Calculated properties

Task: estimate the HSE06+D3(BJ) result for BiSb3Te4I4 (P3m1, trigonal).
Answer: elastic constant C33 39.15 GPa, elastic constant C44 17.59 GPa, highest zone-centre vibration of the computed cell 185.7 cm⁻¹, energy of mixing from BiTeI and SbTeI in the P3m1 structure -0.456 meV/atom and Poisson's ratio (Hill average) 0.245

Task: estimate the DFT-PBEsol result for Cu3Co2PtNi2 (Fmmm, orthorhombic).
Answer: formation energy 0.1 eV/atom

Q: What does r2SCAN+rVV10 with HSE06 band edges give for a Si dopant on an Al site in AuAlSe2 (Ibam, orthorhombic)?
A: The zero phonon line (hole capture at charge 0) is 1.20 eV, the relaxation energy (hole capture at charge 0) is 0.56 eV, the mean phonon energy (hole capture at charge 0) is 19 meV, the lower bound on the Huang Rhys factor (hole capture at charge 0) is 29.4, the classical barrier to nonradiative capture (hole capture at charge 0) is 0.18 eV and the emission peak if radiative (hole capture at charge 0) is 0.64 eV.

Q: What does r2SCAN+U give for Fe2Sc2OF10 (Fmmm, orthorhombic)?
A: The net magnetic moment is 0.0 μB/atom.